DFT results

1. L12 lanthanum tristannide: DFT-LDA conventional cell volume 103.7 Å³, number of atoms in the cell 4
2. 2H-WTe2 (P63/mmc): r2SCAN+rVV10 conventional cell volume 154.2 Å³, number of atoms in the cell 6